Computed values

W2VTa (F-43m) was studied in DFT-r2SCAN, where its energy above the hull (EAH) equals 62 meV per atom, its crystal binding energy relative to isolated atoms equals 7.21 eV atom⁻¹, its electronic DOS g(EF) equals 0.86 per eV per atom, its unrenormalised electronic heat capacity coefficient equals 8.12 mJ/(mol K²), its crystal density equals 15.86 g/cc and its E_form (SOC) equals -0.062 eV atom⁻¹.

Within DFT-r2SCAN, In2Au7CaSi2 (C2/m) is found to have an energy above the hull (EAH) of 95 meV per atom, a crystal binding energy relative to isolated atoms of 3.59 eV atom⁻¹, an electronic DOS g(EF) of 0.35 per eV per atom, an unrenormalised electronic heat capacity coefficient of 10.0 mJ/(mol K²), a crystal density of 11.09 g/cc and an E_form (SOC) of -0.247 eV atom⁻¹.

Ga3Zn2Ca (P6/mmm) was studied in DFT-r2SCAN, where its energy above the hull (EAH) equals 135 meV per atom, its crystal binding energy relative to isolated atoms equals 2.49 eV atom⁻¹, its electronic DOS g(EF) equals 0.32 per eV per atom, its unrenormalised electronic heat capacity coefficient equals 4.56 mJ/(mol K²) and its crystal density equals 5.65 g/cc.

MgNaRb2F6 (Fm-3m) was studied in DFT-r2SCAN, where its energy above the hull (EAH) equals 38 meV per atom, its crystal binding energy relative to isolated atoms equals 3.89 eV atom⁻¹, its electronic DOS g(EF) equals 0.97 per eV per atom, its unrenormalised electronic heat capacity coefficient equals 23.0 mJ/(mol K²) and its crystal density equals 3.65 g/cc.

AgTiZr (P4/nmm) was studied in DFT-r2SCAN, where its energy above the hull (EAH) equals 32 meV per atom, its crystal binding energy relative to isolated atoms equals 4.46 eV atom⁻¹, its electronic DOS g(EF) equals 0.64 per eV per atom, its unrenormalised electronic heat capacity coefficient equals 4.56 mJ/(mol K²) and its crystal density equals 7.13 g/cc.

Tl3(SeO4)2 (R-3m) was studied in r2SCAN+rVV10, where its energy above the hull (EAH) equals 12 meV per atom, its crystal binding energy relative to isolated atoms equals 3.58 eV atom⁻¹, its electronic DOS g(EF) equals 0.19 per eV per atom, its unrenormalised electronic heat capacity coefficient equals 5.7 mJ/(mol K²), its crystal density equals 7.27 g/cc and its E_form (SOC) equals -0.824 eV atom⁻¹.

Within DFT-r2SCAN, Ir2Ni8Mo (P-1) is found to have an energy above the hull (EAH) of 94 meV per atom, a crystal binding energy relative to isolated atoms of 5.20 eV atom⁻¹, an electronic DOS g(EF) of 1.01 per eV per atom, an unrenormalised electronic heat capacity coefficient of 26.2 mJ/(mol K²), a crystal density of 12.25 g/cc and an E_form (SOC) of -0.010 eV atom⁻¹.

Within r2SCAN+rVV10, Fr2Cl13 (P-1) is found to have an energy above the hull (EAH) of 86 meV per atom, an electronic DOS g(EF) of 0.08 per eV per atom, an unrenormalised electronic heat capacity coefficient of 2.9 mJ/(mol K²), a crystal density of 3.12 g/cc and an E_form (SOC) of -0.715 eV atom⁻¹.

AlPd6Ti5 (Cmmm) was studied in DFT-r2SCAN, where its energy above the hull (EAH) equals 24 meV per atom, its crystal binding energy relative to isolated atoms equals 4.90 eV atom⁻¹, its electronic DOS g(EF) equals 0.77 per eV per atom, its unrenormalised electronic heat capacity coefficient equals 21.8 mJ/(mol K²) and its crystal density equals 8.19 g/cc.

Ru2Ca2Si2B (C2/m) was studied in DFT-r2SCAN, where its energy above the hull (EAH) equals 31 meV per atom, its crystal binding energy relative to isolated atoms equals 5.27 eV atom⁻¹, its electronic DOS g(EF) equals 0.31 per eV per atom, its unrenormalised electronic heat capacity coefficient equals 5.18 mJ/(mol K²) and its crystal density equals 4.66 g/cc.

Rb3Ce2HgS6 (C2/m) was studied in r2SCAN+rVV10, where its energy above the hull (EAH) equals 45 meV per atom, its crystal binding energy relative to isolated atoms equals 4.16 eV atom⁻¹, its electronic DOS g(EF) equals 0.90 per eV per atom, its unrenormalised electronic heat capacity coefficient equals 25.4 mJ/(mol K²), its crystal density equals 4.52 g/cc and its E_form (SOC) equals -1.626 eV atom⁻¹.

Within DFT-r2SCAN, Pt2PrB2C (I4/mmm) (remark: 4f levels left out) is found to have an energy above the hull (EAH) of 13 meV per atom, an electronic DOS g(EF) of 0.35 per eV per atom, an unrenormalised electronic heat capacity coefficient of 4.92 mJ/(mol K²), a crystal density of 11.71 g/cc and an E_form (SOC) of -0.670 eV atom⁻¹.

Within DFT-r2SCAN, YPdCuSn2 (I-4m2) is found to have an energy above the hull (EAH) of 90 meV per atom, a crystal binding energy relative to isolated atoms of 4.25 eV atom⁻¹, an electronic DOS g(EF) of 0.35 per eV per atom, an unrenormalised electronic heat capacity coefficient of 4.10 mJ/(mol K²), a crystal density of 7.78 g/cc and an E_form (SOC) of -0.520 eV atom⁻¹.

Within DFT-r2SCAN, Zn2Cu2Hf (Pmmn) is found to have an energy above the hull (EAH) of 77 meV per atom, a crystal binding energy relative to isolated atoms of 3.56 eV atom⁻¹, an electronic DOS g(EF) of 0.40 per eV per atom, an unrenormalised electronic heat capacity coefficient of 4.70 mJ/(mol K²), a crystal density of 9.95 g/cc and an E_form (SOC) of -0.137 eV atom⁻¹.

Within DFT-r2SCAN, Sn5Rh4 (Fmmm) is found to have an energy above the hull (EAH) of 44 meV per atom, a crystal binding energy relative to isolated atoms of 4.65 eV atom⁻¹, an electronic DOS g(EF) of 0.33 per eV per atom, an unrenormalised electronic heat capacity coefficient of 7.11 mJ/(mol K²), a crystal density of 9.51 g/cc and an E_form (SOC) of -0.414 eV atom⁻¹.

Ni3La3Sb4 (I-43d) was studied in DFT-r2SCAN, where its energy above the hull (EAH) equals 77 meV per atom, its crystal binding energy relative to isolated atoms equals 4.50 eV atom⁻¹, its electronic DOS g(EF) equals 0.95 per eV per atom, its unrenormalised electronic heat capacity coefficient equals 22.4 mJ/(mol K²), its crystal density equals 7.69 g/cc and its E_form (SOC) equals -0.910 eV atom⁻¹.

GaMgBa (P4/nmm) was studied in DFT-r2SCAN, where its energy above the hull (EAH) equals 0.0 meV per atom, its crystal binding energy relative to isolated atoms equals 2.57 eV atom⁻¹, its electronic DOS g(EF) equals 0.69 per eV per atom, its unrenormalised electronic heat capacity coefficient equals 4.89 mJ/(mol K²) and its crystal density equals 4.18 g/cc.

Within DFT-r2SCAN, RuMoV (P4/nmm) is found to have an energy above the hull (EAH) of 85 meV per atom, a crystal binding energy relative to isolated atoms of 5.68 eV atom⁻¹, an electronic DOS g(EF) of 0.66 per eV per atom, an unrenormalised electronic heat capacity coefficient of 4.68 mJ/(mol K²) and a crystal density of 9.66 g/cc.

Sc2Se (Cmcm) was studied in DFT-r2SCAN, where its energy above the hull (EAH) equals 59 meV per atom, its crystal binding energy relative to isolated atoms equals 4.69 eV atom⁻¹, its electronic DOS g(EF) equals 0.74 per eV per atom, its unrenormalised electronic heat capacity coefficient equals 5.22 mJ/(mol K²) and its crystal density equals 4.15 g/cc.

IrCr5V6 (Immm) was studied in DFT-r2SCAN, where its energy above the hull (EAH) equals 34 meV per atom, its crystal binding energy relative to isolated atoms equals 4.55 eV atom⁻¹, its electronic DOS g(EF) equals 0.59 per eV per atom, its unrenormalised electronic heat capacity coefficient equals 16.6 mJ/(mol K²), its crystal density equals 8.15 g/cc and its E_form (SOC) equals -0.169 eV atom⁻¹.

Within DFT-r2SCAN, ScZr12Al3 (P4/mmm) is found to have an energy above the hull (EAH) of 31 meV per atom, a crystal binding energy relative to isolated atoms of 5.40 eV atom⁻¹, an electronic DOS g(EF) of 1.01 per eV per atom, an unrenormalised electronic heat capacity coefficient of 37.9 mJ/(mol K²) and a crystal density of 5.86 g/cc.

Y5PbTe4 (I4/m) was studied in r2SCAN+rVV10, where its energy above the hull (EAH) equals 7 meV per atom, its crystal binding energy relative to isolated atoms equals 4.93 eV atom⁻¹, its electronic DOS g(EF) equals 0.43 per eV per atom, its unrenormalised electronic heat capacity coefficient equals 10.2 mJ/(mol K²), its crystal density equals 6.57 g/cc and its E_form (SOC) equals -1.444 eV atom⁻¹.

Mn21Ru2C6 (Fm-3m) was studied in DFT-r2SCAN, where its energy above the hull (EAH) equals 109 meV per atom, its crystal binding energy relative to isolated atoms equals 4.34 eV atom⁻¹, its electronic DOS g(EF) equals 0.56 per eV per atom, its unrenormalised electronic heat capacity coefficient equals 38.0 mJ/(mol K²) and its crystal density equals 7.34 g/cc.

hexagonal Cu5Gd was studied in DFT-r2SCAN, where its energy above the hull (EAH) equals 0.0 meV per atom, its crystal binding energy relative to isolated atoms equals 4.08 eV atom⁻¹, its electronic DOS g(EF) equals 0.57 per eV per atom, its unrenormalised electronic heat capacity coefficient equals 8.04 mJ/(mol K²) and its crystal density equals 8.95 g/cc.